Calculated properties

Calculations on TiSi (Fm-3m) with r2SCAN yield a unit cell volume (Z = 4) of 131.8 Å³.

Calculations on Fe<sub>6</sub>Sn<sub>23</sub> (Fm-3m) with r2SCAN yield a unit cell volume (Z = 4) of 2673 Å³.

Calculations on Pb<sub>2</sub>Mg<sub>3</sub>S<sub>4</sub>Se (R3m) with r2SCAN yield a conventional cell volume (hexagonal axes, Z = 3) of 827.8 Å³.

With r2SCAN, we obtain for GaIn<sub>3</sub>As<sub>3</sub>Sb (Cm) a volume of the conventional unit cell of 456.7 Å³ and a number of formula units Z of 2.

Calculations on Pd3Zn (Pm-3m) with WC yield a unit cell volume (4 atoms) of 57.22 Å³.

Calculations on CdZn<sub>5</sub>S<sub>6</sub> (P3m1) with SevenNet-0 (machine-learned potential) yield a unit cell volume (12 atoms) of 254.2 Å³.

Calculations on Na<sub>3</sub>NbSe<sub>4</sub> (I-43m) with r2SCAN yield a volume of the conventional unit cell (Z = 2) of 415.0 Å³ and a volume per atom of 25.94 Å³.

Calculations on SbBN2 (P21/m) with rev-vdW-DF2 yield a unit cell volume (8 atoms) of 144.4 Å³.

Calculations on LiCr<sub>2</sub>O<sub>4</sub> (Imma) with r2SCAN yield a volume of the unit cell (28 atoms) of 268.2 Å³.

With PET-MAD-S 1.6 (machine-learned potential), we obtain for β-tin germanium a volume of the unit cell (4 atoms) of 74.84 Å³ and a volume per atom of 18.71 Å³.

Calculations on ordered Mg<sub>0.25</sub>Cd<sub>0.25</sub>Zn<sub>0.5</sub>O (Pm) with PBE yield a unit cell volume (8 atoms) of 107.2 Å³.

Calculations on ordered Sc<sub>3</sub>Al<sub>0.5</sub>Ga<sub>0.5</sub>N (Fm-3m) with PBEsol yield a volume of the unit cell of 660.1 Å³, a number of atoms in the cell of 40 and a volume per atom of 16.50 Å³.

Calculations on Sn3BrI5 (P3m1) with r2SCAN+rVV10 yield a unit-cell volume (9 atoms) of 356.8 Å³.

Calculations on Zr<sub>4</sub>NiCo (I422) with EAM (force field) yield a unit-cell volume (12 atoms) of 215.7 Å³.

With r2SCAN, we obtain for Ti<sub>2</sub>NbAu<sub>2</sub>B<sub>4</sub> (P-3) a cell volume of 317.8 Å³ and a number of atoms in the cell of 27.

With rev-vdW-DF2, we obtain for ZrPt<sub>3</sub>S<sub>3</sub>Se<sub>5</sub> (Pm) a unit cell volume of 260.6 Å³, a number of formula units Z of 1 and a volume per atom of 21.72 Å³.

With HSE06, we obtain for Sr2Y3ScO8 (Pmn21) a cell volume V (Z = 2) of 391.4 Å³.

Calculations on ZrSeS (P-3m1) with PBE+D3(BJ) yield a unit-cell volume of 138.2 Å³, a number of formula units Z of 2 and a volume per atom of 23.04 Å³.

Calculations on Ni<sub>2</sub>PtCu (Cmmm) with r2SCAN yield a unit-cell volume of 97.12 Å³ and a number of atoms in the cell of 8.

With r2SCAN, we obtain for Mg<sub>4</sub>AgZn (I422) a unit-cell volume (12 atoms) of 238.7 Å³ and a volume per atom of 19.89 Å³.

Calculations on Cs<sub>2</sub>MgGeTe<sub>2</sub>Se<sub>2</sub> (P-42<sub>1</sub>m) with HSE06+D3 yield a volume of the unit cell (16 atoms) of 523.7 Å³ and a volume per atom of 32.73 Å³.

With PBEsol, we obtain for Cu3NCl2I (Pm) a unit cell volume (7 atoms) of 136.7 Å³.

With r2SCAN, we obtain for ordered Mg<sub>0.5</sub>Zn<sub>0.5</sub>Pt (I4/mmm) a conventional cell volume of 117.8 Å³, a number of atoms in the cell of 8 and a volume per atom of 14.73 Å³.

With r2SCAN, we obtain for Y<sub>10</sub>Ge<sub>3</sub>Si<sub>3</sub> (P-62m) a cell volume V of 399.5 Å³ and a number of formula units Z of 1.